Simulation summary

Ge1 Hf1 Ir1 (#62); PBEsol; net magnetic moment: 0.00 μB per formula unit